{"formula": "InIr5", "sg": "P-62m, No. 189", "xc": "LDA (VWN)", "density of states within about 0.2 eV of the Fermi level [states/eV per atom]": 0.920}
{"formula": "amorphous tantalum bismuth lanthanum zirconium oxide (Bi/(Ta+Bi+La+Zr) = 0.14, La/(Ta+Bi+La+Zr) = 0.12, Zr/(Ta+Bi+La+Zr) = 0.08)", "xc": "r2SCAN+rVV10", "remark": "a learned potential made the glass", "density [g/cm³]": 7.60}
{"formula": "Ga3Al3P4Bi2", "sg": "Pmm2, No. 25", "xc": "PET-MAD-S 1.6 (machine-learned potential)", "lowest optical phonon at the zone centre (negative if imaginary) [cm⁻¹]": 41.44, "mean lattice thermal conductivity at 300 K [W/(m K)]": 11.53, "mean lattice thermal conductivity at 300 K with a single isotope of each element [W/(m K)]": 11.62}
{"formula": "Tl2CdF8", "sg": "C2/m", "xc": "DFT (r2SCAN)", "electron density of states mass [m_e]": 0.45, "effective density of conduction states at 300 K [per cm³]": 7.5e+18, "distance to the next conduction band [eV]": 2.88, "hole mass [m_e]": 3.6, "hole density of states mass [m_e]": 7.3, "effective density of valence states at 300 K [per cm³]": 5e+20}